{"formula": "NbIr", "sg": "P21/m", "xc": "DFT (LDA)", "unit-cell volume (4 atoms) [Å³]": 62.14}
{"formula": "SmY", "sg": "P63/mmc", "xc": "DFT-PBEsol", "remark": "not the ground state", "unit-cell volume [Å³]": 128.7, "number of atoms in the cell": 4}
{"formula": "stannite-type Ag2ZnGeS4", "xc": "hybrid DFT (HSE06)", "unit-cell volume [Å³]": 348.2, "number of formula units Z": 2}
{"formula": "In5N2As3", "sg": "I-4m2", "xc": "r2SCAN+D3(BJ)-ATM", "unit-cell volume [Å³]": 443.8, "number of formula units Z": 2}
{"formula": "C17H16N2O4", "sg": "P-1", "xc": "r2SCAN+rVV10", "unit-cell volume (Z = 2) [Å³]": 717.6}
{"formula": "rock-salt yttrium monosulphide", "sg": "Fm-3m", "xc": "AM05", "unit-cell volume [Å³]": 163.4, "number of atoms in the cell": 8}
{"formula": "Ba2LaTc2O6N", "sg": "I4/mmm", "xc": "DFT (r2SCAN)", "unit-cell volume [Å³]": 342.5, "number of atoms in the cell": 24}
{"formula": "Ta2Se3", "sg": "P21/m", "xc": "DFT (r2SCAN)", "unit-cell volume (10 atoms) [Å³]": 203.3}
{"formula": "ruthenium monoboride", "sg": "Immm", "xc": "DFT (r2SCAN)", "unit-cell volume [Å³]": 82.21, "number of formula units Z": 4, "volume per atom [Å³]": 10.28}
{"formula": "NiSi2", "sg": "Fm-3m", "xc": "DFT (r2SCAN)", "unit-cell volume (Z = 4) [Å³]": 155.9}
{"formula": "double perovskite LiNd2OsO6", "xc": "DFT (r2SCAN)", "unit-cell volume (20 atoms) [Å³]": 242.6, "volume per atom [Å³]": 12.13}
{"formula": "Ta2NbC3", "sg": "Cmmm", "xc": "PET-OMat-S (machine-learned potential)", "unit-cell volume (24 atoms) [Å³]": 271.1}
{"formula": "TbMn2Si2", "sg": "I4/mmm", "xc": "DFT (r2SCAN)", "remark": "not the ground state; doubtful: the cell isn't fully relaxed", "unit-cell volume [Å³]": 157.1, "number of formula units Z": 2}
{"formula": "CeCuGe", "sg": "P63/mmc", "xc": "hybrid DFT (HSE06)", "unit-cell volume (6 atoms) [Å³]": 129.2, "volume per atom [Å³]": 21.53}
{"formula": "Pd2Ni2GeTi", "sg": "P4mm", "xc": "DFT (r2SCAN)", "unit-cell volume (6 atoms) [Å³]": 83.41, "volume per atom [Å³]": 13.90}
{"formula": "YCu2P2Te2O4", "sg": "I4/mmm", "xc": "rev-vdW-DF2", "unit-cell volume (22 atoms) [Å³]": 345.3}
{"formula": "Ni4PdPt3", "sg": "I4/mmm", "xc": "PET-OMat-S (machine-learned potential)", "unit-cell volume [Å³]": 212.4, "number of formula units Z": 2}
{"formula": "Mg4RhAu", "sg": "P4/mmm", "xc": "DFT (r2SCAN)", "unit-cell volume (Z = 1) [Å³]": 106.2, "volume per atom [Å³]": 17.70}
{"formula": "half-Heusler LiCdP", "sg": "F-43m", "xc": "DFT (LDA)", "unit-cell volume (12 atoms) [Å³]": 212.3}
{"formula": "montroydite (mercury monoxide)", "xc": "PET-OMAD-S+D3(BJ) (machine-learned potential)", "unit-cell volume [Å³]": 122.9, "number of formula units Z": 4}
{"formula": "Ba5CAs2", "sg": "P21", "xc": "DFT (r2SCAN)", "unit-cell volume [Å³]": 1874, "number of formula units Z": 6}
{"formula": "MnFe2Ga", "sg": "Immm", "xc": "DFT-PBEsol", "unit-cell volume [Å³]": 92.53, "number of formula units Z": 2}
{"formula": "LuZr2N3", "sg": "P-3m1", "xc": "DFT (r2SCAN)", "unit-cell volume [Å³]": 74.34, "number of atoms in the cell": 6}
{"formula": "Li2MgAl", "sg": "Fm-3m", "xc": "DFT-PBE", "unit-cell volume (Z = 4) [Å³]": 276.3}